Crystal; Symmetry; Functional; Result
Na₂ScIrO₆; I4/m; r2SCAN; "energy above hull 31 meV/atom; cohesive energy 4.86 eV/atom; states at Fermi level 0.43 per eV per atom; unenhanced Sommerfeld coefficient 10.2 mJ/(mol K²); density 5.41 g/cm³; formation energy with spin-orbit coupling -1.839 eV/atom"
Ca2Pd3Sn5; Cmc21; r2SCAN; "energy above hull 0.0 meV/atom; cohesive energy 3.94 eV/atom; states at Fermi level 0.29 per eV per atom; unenhanced Sommerfeld coefficient 6.9 mJ/(mol K²); density 7.42 g/cm³; formation energy with spin-orbit coupling -0.657 eV/atom"
Ti₂VAl; Fm3̄m; r2SCAN; "energy above hull 25 meV/atom; cohesive energy 4.67 eV/atom; states at Fermi level 0.54 per eV per atom; unenhanced Sommerfeld coefficient 5.04 mJ/(mol K²); density 4.51 g/cm³"
EuNi₂GeSi; I4mm; r2SCAN; "energy above hull 22 meV/atom; cohesive energy 4.65 eV/atom; states at Fermi level 0.89 per eV per atom; unenhanced Sommerfeld coefficient 10.50 mJ/(mol K²); density 7.59 g/cm³"
EuZrAs₂; R3̄m; r2SCAN; "energy above hull 0.0 meV/atom; cohesive energy 4.87 eV/atom; states at Fermi level 0.45 per eV per atom; unenhanced Sommerfeld coefficient 4.20 mJ/(mol K²); density 6.89 g/cm³"
Sr₂TiNbO₆; C2/m; r2SCAN+U; "energy above hull 0.0 meV/atom; states at Fermi level 0.23 per eV per atom; unenhanced Sommerfeld coefficient 5.4 mJ/(mol K²); density 5.46 g/cm³"
SrLa2Rh; R3m; r2SCAN; "energy above hull 13 meV/atom; cohesive energy 4.22 eV/atom; states at Fermi level 0.56 per eV per atom; unenhanced Sommerfeld coefficient 5.28 mJ/(mol K²); density 4.96 g/cm³"
Au₂GaTa₂Se₄; P3m1; r2SCAN+rVV10; "energy above hull 99 meV/atom; cohesive energy 4.81 eV/atom; states at Fermi level 0.42 per eV per atom; unenhanced Sommerfeld coefficient 9.00 mJ/(mol K²); density 10.11 g/cm³; formation energy with spin-orbit coupling -0.567 eV/atom"
Pd₂PtAu₉; P4/mmm; r2SCAN; "energy above hull 16 meV/atom; cohesive energy 3.77 eV/atom; states at Fermi level 0.33 per eV per atom; unenhanced Sommerfeld coefficient 9.4 mJ/(mol K²); density 17.89 g/cm³; formation energy with spin-orbit coupling -0.051 eV/atom"
NbPt₁₂Al₃; P4/mmm; r2SCAN; "energy above hull 2 meV/atom; cohesive energy 6.07 eV/atom; states at Fermi level 0.45 per eV per atom; unenhanced Sommerfeld coefficient 17.1 mJ/(mol K²); density 17.43 g/cm³; formation energy with spin-orbit coupling -0.712 eV/atom"
Hf4TiPd; P4/mmm; r2SCAN; "energy above hull 63 meV/atom; cohesive energy 5.90 eV/atom; states at Fermi level 1.06 per eV per atom; unenhanced Sommerfeld coefficient 15.00 mJ/(mol K²); density 11.93 g/cm³; formation energy with spin-orbit coupling -0.202 eV/atom"
CaRuB; P6̄m2; r2SCAN; "energy above hull 82 meV/atom; cohesive energy 5.14 eV/atom; states at Fermi level 0.31 per eV per atom; unenhanced Sommerfeld coefficient 2.22 mJ/(mol K²); density 5.12 g/cm³"
Ba2Mg4InSn3; P-4m2; r2SCAN; "energy above hull 1 meV/atom; cohesive energy 2.86 eV/atom; states at Fermi level 0.29 per eV per atom; unenhanced Sommerfeld coefficient 6.9 mJ/(mol K²); density 4.79 g/cm³; formation energy with spin-orbit coupling -0.548 eV/atom"
LiNb₂O₅; Cmcm; r2SCAN; "energy above hull 50 meV/atom; cohesive energy 6.33 eV/atom; states at Fermi level 0.14 per eV per atom; unenhanced Sommerfeld coefficient 2.64 mJ/(mol K²); density 4.52 g/cm³"
ordered Hf₀.₇₅Zr₀.₂₅N; Pm3̄m; r2SCAN; "energy above hull 51 meV/atom; cohesive energy 7.38 eV/atom; states at Fermi level 0.31 per eV per atom; unenhanced Sommerfeld coefficient 1.46 mJ/(mol K²); density 12.11 g/cm³; formation energy with spin-orbit coupling -1.888 eV/atom"
Nb₃Ni₂; I4/mmm; r2SCAN; "energy above hull 105 meV/atom; cohesive energy 5.81 eV/atom; states at Fermi level 0.85 per eV per atom; unenhanced Sommerfeld coefficient 10.05 mJ/(mol K²); density 8.71 g/cm³"
U2N2Po; I4/mmm; r2SCAN; "energy above hull 0.0 meV/atom; cohesive energy 6.10 eV/atom; states at Fermi level 0.68 per eV per atom; unenhanced Sommerfeld coefficient 8.05 mJ/(mol K²); density 11.72 g/cm³; formation energy with spin-orbit coupling -1.571 eV/atom"
Y3S2; R-3c; r2SCAN; "energy above hull 69 meV/atom; cohesive energy 5.41 eV/atom; states at Fermi level 0.51 per eV per atom; unenhanced Sommerfeld coefficient 6.00 mJ/(mol K²); density 4.46 g/cm³"
BaSrPd₂As₂; P3̄m1; r2SCAN+rVV10; "energy above hull 4 meV/atom; cohesive energy 4.27 eV/atom; states at Fermi level 0.65 per eV per atom; unenhanced Sommerfeld coefficient 9.18 mJ/(mol K²); density 6.62 g/cm³"
Sc₄GaGeO; Cmcm; r2SCAN; "energy above hull 74 meV/atom; cohesive energy 5.10 eV/atom; states at Fermi level 0.61 per eV per atom; unenhanced Sommerfeld coefficient 10.01 mJ/(mol K²); density 4.39 g/cm³"
EuCu₅In; R3̄m; r2SCAN; "energy above hull 6 meV/atom; cohesive energy 3.62 eV/atom; states at Fermi level 0.45 per eV per atom; unenhanced Sommerfeld coefficient 7.49 mJ/(mol K²); density 8.76 g/cm³"
Ba₃AgZn; C2/m; r2SCAN; "energy above hull 43 meV/atom; cohesive energy 2.24 eV/atom; states at Fermi level 0.87 per eV per atom; unenhanced Sommerfeld coefficient 10.25 mJ/(mol K²); density 4.41 g/cm³"
Co₂PdSe₆; C2/m; r2SCAN+rVV10; "energy above hull 72 meV/atom; cohesive energy 3.68 eV/atom; states at Fermi level 0.33 per eV per atom; unenhanced Sommerfeld coefficient 7.02 mJ/(mol K²); density 6.54 g/cm³"
YAu₂Sn; P6₃/mmc; r2SCAN; "energy above hull 19 meV/atom; cohesive energy 4.29 eV/atom; states at Fermi level 0.40 per eV per atom; unenhanced Sommerfeld coefficient 3.76 mJ/(mol K²); density 11.28 g/cm³; formation energy with spin-orbit coupling -0.750 eV/atom"